| Formula | Symmetry | Theory | Colour CIELAB (L*) | Colour CIELAB (a*) | Colour CIELAB (b*) | Colour CIELAB (C*) |
|---|---|---|---|---|---|---|
| tetragonal Pt3RhZr2Si4 | P-4m2, #115 | r2SCAN meta-GGA | 77 | 1 | 0.00 | 1 |